tetragonal Hg2CdMgSe4 (I-42m, #121); PET-OMAD-S+D3(BJ) (machine-learned potential); volume of the conventional unit cell: 432.1 Å³; number of formula units Z: 2; volume per atom: 27.01 Å³
orthorhombic TiHfTe4 (Imm2, #44); PET-OMat-S (machine-learned potential); conventional cell volume: 367.0 Å³; number of formula units Z: 2
LaFeGa3 (I4mm); DFT-r2SCAN; unit-cell volume: 194.9 Å³; number of formula units Z: 2
monoclinic FeO2H (Cm, #8); r²SCAN+U; cell volume: 490.0 Å³; number of formula units Z: 10
monoclinic NiMg2Br6 (C2/m, #12); r²SCAN+U+rVV10; cell volume (Z = 2): 460.3 Å³
tetragonal AgF2 (I4/mcm, #140); DFT-r2SCAN; volume of the conventional unit cell (24 atoms): 331.4 Å³; volume per atom: 13.81 Å³
monoclinic InCuCl4 (P2/m, #10); PET-OMAD-S+D3(BJ) (machine-learned potential); unit cell volume (Z = 1): 126.5 Å³
LaTeBr (Pnma); r²SCAN+rVV10; unit cell volume: 363.0 Å³; number of atoms in the cell: 12
double perovskite TaYbBa2O6; DFT-r2SCAN; unit cell volume: 592.4 Å³; number of formula units Z: 4
NaCu2PSe2S2 (Fmm2); DFT-PBEsol; conventional cell volume (Z = 4): 640.1 Å³; volume per atom: 20.00 Å³
monoclinic Ti3Pb2O8 (C2/m, #12); r²SCANh; unit cell volume: 361.7 Å³; number of atoms in the cell: 26
monoclinic Al3V2Nb (C2/m, #12); DFT (LDA); unit cell volume (Z = 2): 172.5 Å³; volume per atom: 14.37 Å³
monoclinic MoHfZr2C4 (P2/m, #10); DFT-r2SCAN; volume of the conventional unit cell (8 atoms): 96.83 Å³
tetragonal AlIn2Zr (I4/mmm, #139); r²SCAN+D3(BJ); volume of the unit cell (8 atoms): 162.3 Å³
LaSeBr (P4/nmm); r²SCAN+D3(BJ)-ATM; volume of the unit cell: 164.5 Å³; number of atoms in the cell: 6
trigonal Pb2In7 (P-31m, #162); HSE12s; unit cell volume (Z = 1): 249.9 Å³
rhombohedral Sn2TeBr2 (R-3m, #166); HSE06+D3; cell volume (hexagonal axes, Z = 3): 480.3 Å³
rhombohedral Y7NBr12 (R-3, #148); r²SCAN+rVV10; volume of the unit cell (hexagonal axes, 60 atoms): 1645 Å³
Zn2STe (R3m); DFT-PBEsol; unit-cell volume (hexagonal axes): 562.2 Å³; number of formula units Z: 6
orthorhombic GaBNAs (Amm2, #38); PET-OMat-S+D3(BJ) (machine-learned potential); cell volume (8 atoms): 132.2 Å³; volume per atom: 16.53 Å³
triclinic H5P3O10 (P-1, #2); MACE-MPA-0+D3(BJ) (machine-learned potential); conventional cell volume (18 atoms): 171.4 Å³; volume per atom: 9.523 Å³
NbS3-I (P-1, #2); r²SCAN+rVV10; unit cell volume (Z = 4): 307.4 Å³
B1 NaBr; r²SCAN+rVV10; unit cell volume: 205.1 Å³; number of atoms in the cell: 8; volume per atom: 25.64 Å³
orthorhombic Pt2SbTe (Pmmn, #59); DFT-r2SCAN; volume of the unit cell: 172.1 Å³; number of atoms in the cell: 8; volume per atom: 21.51 Å³